When AlPtSr (Pbcm) is calculated with r2SCAN, the electrons per atom (filled shells, Pt 5d) is 9.2, the band centre from the Fermi level (filled shells, Pt 5d) is -3.54 eV, the electrons per atom (filled shells, Al 3p) is 2.4 and the band centre from the Fermi level (filled shells, Al 3p) is -3.13 eV.
When CFSSc3 (P21/m) is calculated with r2SCAN, the electrons per atom (filled shells, Sc 3d) is 1.6, the band centre from the Fermi level (filled shells, Sc 3d) is -2.88 eV, the electrons per atom (filled shells, C 2p) is 3.5, the band centre from the Fermi level (filled shells, C 2p) is -2.57 eV, the electrons per atom (filled shells, S 3p) is 4.8 and the band centre from the Fermi level (filled shells, S 3p) is -4.68 eV.
We ran r2SCAN on InSc (Cmcm) and found that its electrons per atom (filled shells, Sc 3d) is 1.8, its band centre from the Fermi level (filled shells, Sc 3d) is -1.14 eV, its electrons per atom (filled shells, In 5s) is 1.1, its band centre from the Fermi level (filled shells, In 5s) is -5.81 eV, its electrons per atom (filled shells, In 5p) is 2.5 and its band centre from the Fermi level (filled shells, In 5p) is -2.50 eV.
We ran r2SCAN on Au2BaMg3 (P6/mmm) and found that its electrons per atom (filled shells, Ba 5p) is 6.0, its band centre from the Fermi level (filled shells, Ba 5p) is -13.81 eV, its electrons per atom (filled shells, Au 5d) is 9.8 and its band centre from the Fermi level (filled shells, Au 5d) is -4.85 eV.